Computed values

orthorhombic BaAu₂SnS₄ in I222, No. 23
functional: PBEsol
conventional cell volume (16 atoms): 406.5 Å³

TaAlSi in Fdd2
functional: HSE12s+SOC
conventional cell volume (24 atoms): 367.1 Å³
volume per atom: 15.29 Å³

tetragonal SrHfPtAs₂ in I4̄m2, No. 119
functional: r2SCAN
conventional cell volume (10 atoms): 227.7 Å³

tetragonal Ti₃WAl₂ in P4/mmm, No. 123
functional: TPSS
conventional cell volume (6 atoms): 95.52 Å³
volume per atom: 15.92 Å³

orthorhombic GeSe
functional: rev-vdW-DF2
conventional cell volume: 189.0 Å³
number of formula units Z: 4
volume per atom: 23.62 Å³

hexagonal LuH₂Cl in P6/mmm, No. 191
functional: PBEsol
conventional cell volume: 59.32 Å³
number of formula units Z: 1

orthorhombic ZrMoBN in Cmcm, No. 63
functional: r2SCAN
conventional cell volume (Z = 4): 179.0 Å³
volume per atom: 11.19 Å³

rhombohedral InGa₂B₂Bi₅ in R3m, No. 160
functional: HSE06
conventional cell volume (hexagonal axes): 852.7 Å³
number of formula units Z: 3

monoclinic BiTe₂ in C2/m, No. 12
functional: r2SCAN+D3(BJ)
conventional cell volume (Z = 8): 842.1 Å³

cubic MgNbCu₄ in F4̄3m, No. 216
functional: PBEsol
conventional cell volume (24 atoms): 323.4 Å³

monoclinic K₂Li₂PuO₄ in C2/m, No. 12
functional: r2SCAN
conventional cell volume: 254.9 Å³
number of atoms in the cell: 18

orthorhombic AgHg₂InSe₂S₂ in Fmm2, No. 42
functional: PBEsol
conventional cell volume: 843.1 Å³
number of formula units Z: 4

monoclinic BaNd₂Ir₂H₁₂Te in C2/m, No. 12
functional: r2SCAN
conventional cell volume: 455.0 Å³
number of formula units Z: 2

orthorhombic K₂Ag₂Au in Immm, No. 71
functional: r2SCAN+rVV10
conventional cell volume (Z = 2): 272.9 Å³

orthorhombic PbCrO(BO₃) in Pnma, No. 62
functional: r2SCAN+U
conventional cell volume (28 atoms): 341.9 Å³
volume per atom: 12.21 Å³

tetragonal CaY₂Hf₃Te₃ in I4/mmm, No. 139
functional: r2SCAN
conventional cell volume: 969.5 Å³
number of formula units Z: 4

tetragonal MnPtCu₂ in P4/mmm, No. 123
functional: r2SCAN
conventional cell volume (4 atoms): 53.05 Å³

monoclinic VSe₃ in P2₁/m, No. 11
functional: r2SCAN+rVV10
conventional cell volume: 348.6 Å³
number of formula units Z: 4

rhombohedral BaCeO₃ in R3̄, No. 148
functional: r2SCAN
conventional cell volume (hexagonal axes): 555.6 Å³
number of atoms in the cell: 30

orthorhombic Cr₂Bi₃ in Immm, No. 71
functional: r2SCAN+rVV10
conventional cell volume: 251.0 Å³
number of formula units Z: 2

chalcopyrite CuInS₂ in I4̄2d, No. 122
functional: r2SCAN+rVV10
conventional cell volume: 335.0 Å³
number of formula units Z: 4

rhombohedral YAgSe₂ in R3̄m, No. 166
functional: r2SCAN
conventional cell volume (hexagonal axes): 289.8 Å³
number of formula units Z: 3

Li2SrI4 in C2/m
functional: r2SCAN+rVV10
conventional cell volume: 532.0 Å³
number of formula units Z: 2
volume per atom: 38.00 Å³

SiO(SO4) in I212121
functional: r2SCAN
conventional cell volume (Z = 4): 472.9 Å³
volume per atom: 16.89 Å³